DFT results

H1 Rb3 Te1 (Pm-3m) by HSE06 -> computed energy band gap 3.56 eV
BaSrVF6 (P-31c) by HSE06 -> computed energy band gap 3.05 eV